Computed values

Mg-Hf-In compound Mg2HfIn (P4/mmm, #123); MACE-MPA-0 (machine-learned potential); cell volume (Z = 1): 85.85 Å³
Hf-Co-Pt compound HfCoPt2 (I4/mmm, #139); PET-OMat-S (machine-learned potential); cell volume (8 atoms): 123.7 Å³
Ru2ZnSn (Fm-3m); r2SCAN+rVV10; cell volume (Z = 4): 236.2 Å³; volume per atom: 14.76 Å³
Ni-Ag-Sn compound Ni2AgSn (Fm-3m, #225); DFT-PBEsol; cell volume (Z = 4): 225.7 Å³
Zr3Ti3CoSe2 (P-62m); DFT-PBEsol; cell volume: 150.9 Å³; number of atoms in the cell: 9
ordered Ba0.5Sr0.5ZnCl4 (I-4, #82); DFT-PBEsol; cell volume (24 atoms): 620.5 Å³
MgZnNF (Pmc21, #26); DFT-r2SCAN; cell volume (8 atoms): 131.5 Å³
lanthanum copper beryllium carbide LaCu2Be2C (I4/mmm, #139); DFT-r2SCAN; cell volume (12 atoms): 166.1 Å³
scheelite-type YVO4 (I41/a); DFT (LDA); cell volume: 270.3 Å³; number of formula units Z: 4
ordered Hf0.5Zr0.25Ti0.25N (Pmm2, #25); DFT-PBE; cell volume: 90.91 Å³; number of atoms in the cell: 8
lithium zinc arsenide LiZnAs (Cmc21, #36); MACE-MPA-0+D3(BJ) (machine-learned potential); cell volume (Z = 4): 196.1 Å³
Sc-Ir-Co compound Sc3Ir2Co (Cmmm, #65); PET-OMat-S (machine-learned potential); cell volume: 392.8 Å³; number of atoms in the cell: 24